Simulation summary

bixbyite Sc<sub>2</sub>O<sub>3</sub>, complex formed by a Zr substitutional on Sc and a Zr substitutional on Sc / r²SCAN / binding energy for Zr<sub>Sc</sub> (q = +1) + Zr<sub>Sc</sub> (q = +1) -> (Zr<sub>Sc</sub>–Zr<sub>Sc</sub>) (q = +2) (> 0 is attractive) -0.26 eV / binding energy for Zr<sub>Sc</sub> (q = -1) + Zr<sub>Sc</sub> (q = +1) -> (Zr<sub>Sc</sub>–Zr<sub>Sc</sub>) (q = 0) (> 0 is attractive) 0.64 eV / binding energy for Zr<sub>Sc</sub> (q = -1) + Zr<sub>Sc</sub> (q = 0) -> (Zr<sub>Sc</sub>–Zr<sub>Sc</sub>) (q = -1) (> 0 is attractive) 0.41 eV / binding energy for Zr<sub>Sc</sub> (q = -1) + Zr<sub>Sc</sub> (q = -1) -> (Zr<sub>Sc</sub>–Zr<sub>Sc</sub>) (q = -2) (> 0 is attractive) 0.06 eV
cubic Al1 Cu2 Pt1 (F-43m) / LDA (VWN) / mean density of states in a window of roughly ±0.2 eV centred on E<sub>F</sub> 0.320 states/eV per atom / average v<sub>F</sub> 10.06 10⁵ m/s
tetragonal Hg1 Te2 Zn1 (P-4m2) / r2SCAN+rVV10 / formation energy relative to the convex hull 11 meV/atom / cohesive energy per atom 2.19 eV per atom / theoretical density 6.93 g/cm3 / formation energy per atom including spin-orbit coupling -0.342 eV per atom
tetragonal Al2 Ir2 La1 (P4/nmm) / r²SCAN / V/N 19 Å3/atom